Computed values

- PtIn5 in P21/m: r2SCAN cell volume per atom 24 A^3/atom
- C18H18O in P21: r2SCAN+rVV10 shifted to the HSE06 gap energy at which direct absorption first reaches 1 per micrometre 3.57 eV, theoretical onset–gap separation (E_onset − E_gap) 0.08 eV, energy at which direct absorption first reaches 10 per micrometre 4.39 eV, absorption coefficient at 589 nm from direct transitions 0.00 per μm, limiting efficiency of a 0.5-micrometre-thick solar cell based on the direct absorption spectrum 0.8 %
- LaNiAs in P-6m2: r2SCAN absorption cross section per unit volume of a small sphere in water from 400 to 700 nm 16 μm²/μm³, absorption cross section per unit volume of a small sphere in water from 700 to 1350 nm 5.6 μm²/μm³
- Cs3SrPb2F9 in P-3m1: r2SCAN shifted to the HSE06 gap n∞ 1.61, optical dielectric constant 2.59, n(589 nm) 1.63, long-wavelength Δn 0.000, birefringence value (Δn) at λ = 589 nm 0.000, constringence 38
- SrPrEuNbO6 in P-1: r2SCAN (remark: not an altermagnet) current spin polarization along the optimal direction 0.00 %, maximum altermagnetic spin splitting 0.00 eV, average altermagnetic (AM) splitting of opposite-spin bands 0.000 eV
- Ba2Ga3Al in Cm: r2SCAN (ρλ)_max (worst transport axis) 107 ×10⁻¹⁶ Ω m²
- Ba2Mn(OH)6 in P21/c: r2SCAN+U bulk modulus 44 GPa
- Dy2CuGe6(001) surface in Amm2, terminated by 2 Ge over Cu and, on the other side, terminated by 2 Ge over Dy: r2SCAN mean E_surf 1.33 J m⁻², average of the principal surface stresses (mean of both faces, tension positive) 3.3 N/m